Simulation summary

SevenNet-0 (machine-learned potential) gives MnP-type VAs (Pnma) a volume of the unit cell of 123.7 Å³ and a number of formula units Z of 4.
r²SCAN+D3(BJ) gives Hf4SnS3Se7 (#156) a conventional cell volume (Z = 1) of 366.0 Å³.
PBE predicts that BaZrS3 (#194) has a volume of the conventional unit cell of 258.9 Å³, a number of formula units Z of 2 and a volume per atom of 25.89 Å³.
PBE predicts that Cu4CoPtNi2 (#99) has a volume of the conventional unit cell of 96.37 Å³ and a number of formula units Z of 1.
PBE+U gives K2Na2V2O7 (#194) a unit-cell volume (Z = 2) of 537.7 Å³.
PBEsol predicts that HgSnBi2 (#122) has a unit cell volume (16 atoms) of 604.0 Å³.
LDA predicts that SiS2 (#140) has a conventional cell volume (Z = 4) of 200.4 Å³ and a volume per atom of 16.70 Å³.
rev-vdW-DF2 gives Ca2Zr2Se3Te3 (#38) a unit cell volume (20 atoms) of 617.9 Å³ and a volume per atom of 30.89 Å³.
r²SCAN+rVV10 predicts that ThNI (#166) has a unit cell volume (hexagonal axes) of 474.5 Å³ and a number of atoms in the cell of 18.
BLYP gives InAl2NAs2 (Imm2) a volume of the unit cell (Z = 2) of 257.2 Å³.
r²SCAN+rVV10 predicts that (H3O)ReO4 (#2) has a volume of the conventional unit cell (18 atoms) of 200.0 Å³.
r²SCAN+SOC gives Zr2Zn2Ag2InAl (#115) a cell volume V of 143.7 Å³ and a number of formula units Z of 1.
PET-OMat-S (machine-learned potential) gives ZrTaNb2N4 (#166) a volume of the unit cell (hexagonal axes, 24 atoms) of 270.2 Å³ and a volume per atom of 11.26 Å³.
r2SCAN gives ThNBr (#129) (remark: doubtful: it relaxed to a cell whose proportions differ from the given one's by over 8%) a unit cell volume of 135.0 Å³ and a number of formula units Z of 2.
PET-MAD-S 1.6 (machine-learned potential) predicts that Pd9AgBi2 (P4/mmm) has a unit-cell volume (12 atoms) of 200.4 Å³.
r²SCAN+rVV10 gives antifluorite Rb2Se (Fm-3m) a cell volume (Z = 4) of 508.1 Å³ and a volume per atom of 42.34 Å³.